Computed values

LaFe4Sb12 [Im-3] was studied in MS2, where its cell volume (34 atoms) equals 753.8 Å³.
BiSnTl [#160] was studied in PET-OMat-S (machine-learned potential), where its unit-cell volume (hexagonal axes, 9 atoms) equals 327.9 Å³.
Pd3Cu [I4/mmm] was studied in DFT-PBEsol, where its unit-cell volume equals 110.7 Å³, its number of atoms in the cell equals 8 and its volume per atom equals 13.84 Å³.
Within r2SCAN+rVV10, BaCsSb [#62] is found to have a conventional cell volume (12 atoms) of 566.8 Å³ and a volume per atom of 47.23 Å³.
A15 Mo3Sn [Pm-3n] was studied in PET-MAD-S 1.6 (machine-learned potential), where its cell volume V equals 132.3 Å³, its number of atoms in the cell equals 8 and its volume per atom equals 16.54 Å³.
Within DFT-r2SCAN, BeS [#9] is found to have a unit cell volume of 2448 Å³ and a number of atoms in the cell of 160.
Within DFT-HSE06, AlAs2MnO8 [#18] is found to have a volume of the conventional unit cell (Z = 2) of 382.1 Å³.
Within DFT-PBEsol, CuO [#64] is found to have a conventional cell volume of 161.2 Å³ and a number of atoms in the cell of 16.
RuSi2 [P4/mmm] was studied in DFT-PBEsol, where its volume of the unit cell equals 42.51 Å³ and its number of formula units Z equals 1.
Within DFT-PBEsol, Ba2CoO6W [#225] is found to have a unit cell volume of 516.1 Å³, a number of atoms in the cell of 40 and a volume per atom of 12.90 Å³.
MnPd6Tl [#107] was studied in DFT-r2SCAN, where its unit-cell volume equals 251.5 Å³ and its number of atoms in the cell equals 16.
Within DFT-r2SCAN, monoclinic Cr3S4 is found to have a volume of the conventional unit cell (14 atoms) of 234.1 Å³ and a volume per atom of 16.72 Å³.
Within r2SCAN+rVV10, RbSc5Te8 [#12] is found to have a volume of the conventional unit cell of 878.6 Å³ and a number of formula units Z of 2.
Within r2SCAN+rVV10, Ag [#8] is found to have a unit-cell volume of 2074 Å³ and a number of atoms in the cell of 118.
Within DFT-PBE, CoGa4Y [#63] is found to have a volume of the conventional unit cell of 412.8 Å³ and a number of formula units Z of 4.
Within DFT-PBEsol, Pt5S [C2/m] is found to have a volume of the unit cell of 183.7 Å³, a number of formula units Z of 2 and a volume per atom of 15.31 Å³.
Within DFT-r2SCAN, ScIr2Si2 [I4/mmm] is found to have a volume of the conventional unit cell of 156.1 Å³ and a number of formula units Z of 2.
CuAu-ordered CuInSe2 was studied in rSCAN, where its unit-cell volume (Z = 1) equals 98.29 Å³.
Within MACE-MPA-0 (machine-learned potential), Co6Pd2FeNi [Amm2] is found to have a cell volume V (Z = 2) of 243.3 Å³.
Cr4O8Rb [#87] was studied in DFT-r2SCAN, where its unit cell volume equals 283.7 Å³ and its number of formula units Z equals 2.
CdNa2Se4Si [#113] was studied in DFT-r2SCAN, where its unit-cell volume (16 atoms) equals 453.0 Å³ and its volume per atom equals 28.31 Å³.
SSb2SeTe [#160] was studied in PBE+D3(BJ), where its unit-cell volume (hexagonal axes) equals 403.9 Å³ and its number of formula units Z equals 3.
Within DFT-PBE, AlGaInSb3 [#156] is found to have a cell volume (Z = 1) of 194.9 Å³.
Within SevenNet-0 (machine-learned potential), S3W [#221] is found to have a unit-cell volume (Z = 1) of 101.2 Å³.
Within r2SCAN+rVV10, La4Mn3Sb8 [I-42m] is found to have a unit-cell volume (30 atoms) of 834.9 Å³.
Within DFT-PBEsol, Ag2I4InTl [#97] is found to have a cell volume of 505.4 Å³, a number of atoms in the cell of 16 and a volume per atom of 31.59 Å³.
Al2(C8H22N2)(PO4)2F2 [#2] was studied in r2SCAN+D4, where its cell volume V (Z = 1) equals 425.5 Å³.
InAl2AsP2 [P3m1] was studied in DFT-HSE06, where its conventional cell volume equals 137.8 Å³ and its number of formula units Z equals 1.
Within r2SCAN+D4, wurtzite SZn [#186] is found to have a cell volume V (4 atoms) of 77.48 Å³.
Within DFT-r2SCAN, BiCs2O6Re [#8] is found to have a unit-cell volume (20 atoms) of 471.0 Å³.
Within r2SCAN+rVV10, Al2Br8InRb [#148] is found to have a conventional cell volume (hexagonal axes) of 1220 Å³ and a number of formula units Z of 3.
CeN4SrTc [#11] was studied in DFT-r2SCAN, where its volume of the conventional unit cell equals 236.9 Å³, its number of atoms in the cell equals 14 and its volume per atom equals 16.92 Å³.